Simulation summary

| formula | symmetry | functional | elastic stiffness c33 [GPa] | elastic stiffness c44 [GPa] | ν$_{H}$ | polycrystalline longitudinal sound velocity [km s⁻¹] | v$_{t}$ (polycrystal) [km s⁻¹] | Debye temperature (elastic) [K] |
|---|---|---|---|---|---|---|---|---|
| MgPd5Sn | P4/mmm | DFT-r2SCAN | 161.5 | 66.46 | 0.369 | 4.437 | 2.023 | 264.5 |